Calculated properties

Within r²SCAN, Rb3FeO3 [C2/m, No. 12] is found to have a bulk modulus of 40 GPa.
AgPtSbS2 [Cmc2_1, No. 36] was studied in r²SCAN, where its bulk modulus equals 91 GPa.
Within r²SCAN, Ti2ReIr2CoAl2 [P-4m2, No. 115] is found to have a bulk modulus of 224 GPa.
Within r²SCAN, LiMg2RuH7 [P6_3/mmc, No. 194] is found to have a bulk modulus of 58 GPa.
Ag2HgSnTe4 [I-42m] was studied in r2SCAN+rVV10, where its bulk modulus equals 44 GPa.
CaNi3 [R-3m, No. 166] was studied in r²SCAN, where its bulk modulus equals 116 GPa.
Within PET-OMat-S (machine-learned potential), V3C2 [R-3c, No. 167] is found to have a bulk modulus of 249 GPa.
Within r²SCAN, MgTi2Ir2CuGa2 [P-4m2, No. 115] is found to have a bulk modulus of 175 GPa.
Within r²SCAN, Ta2NbFe3 [P4/mmm, No. 123] is found to have a bulk modulus of 198 GPa.
KSn3As3 [Pnma, No. 62] was studied in r2SCAN+rVV10, where its bulk modulus equals 23 GPa.
HgGaSbTe [R3m] was studied in r2SCAN+rVV10, where its bulk modulus equals 49 GPa.
Within LDA, Sc2SbS [R-3m] is found to have a bulk modulus of 96 GPa.
Within r2SCAN+rVV10, Cu2MgSnTe4 [I-42m, No. 121] is found to have a bulk modulus of 50 GPa.
Zr4CuP [P4/mcc, No. 124] was studied in r²SCAN, where its bulk modulus equals 127 GPa.
Ni4GaAlSn2 [Pmmm] was studied in r²SCAN, where its bulk modulus equals 148 GPa.
SrAu2Al2 [P4/nmm, No. 129] was studied in HSE12s, where its bulk modulus equals 77 GPa.
Within PBEsol, Ca2Ir2Zn [Immm, No. 71] is found to have a bulk modulus of 98 GPa.
Bi3InSe6 [P2_1/m, No. 11] was studied in r2SCAN+rVV10, where its bulk modulus equals 30 GPa.
strontium metavanadate (SrV2O6) [Pnma, No. 62] was studied in r²SCAN, where its bulk modulus equals 84 GPa.
V2W2Mo3 [C2/m, No. 12] was studied in r²SCAN, where its bulk modulus equals 265 GPa.
Ba4Rh [Cmmm, No. 65] was studied in r2SCAN+rVV10, where its bulk modulus equals 11 GPa.
Rb2MgH4 [I4/mmm, No. 139] (fixed Cs2MgH4 cell) was studied in HSE06, where its bulk modulus equals 6 GPa.
TaV3O10 [P4] was studied in r²SCAN, where its bulk modulus equals 45 GPa.
Rb2LaBiSe4 [P2/m] was studied in PET-MAD-S 1.6 (machine-learned potential), where its bulk modulus equals 33 GPa.